DFT results

Sn3Te (P4/mmm)
functional: r2SCAN+rVV10
states at the Fermi level per eV per atom of its element (Sn 5s): 0.064
states at the Fermi level per eV per atom of its element (Sn 5p): 0.37
states at the Fermi level per eV per atom of its element (Te 5s): 0.019
states at the Fermi level per eV per atom of its element (Te 5p): 0.15